Computed values

With DFT-r2SCAN, we obtain for LaTiVO6 (space group P3) a mean atoms-in-molecules (AIM) basin volume for La of 19.0 Å^3, a mean atoms-in-molecules (AIM) basin volume for Ti of 6.9 Å^3, a mean atoms-in-molecules (AIM) basin volume for V of 6.3 Å^3 and a mean atoms-in-molecules (AIM) basin volume for O of 13.9 Å^3.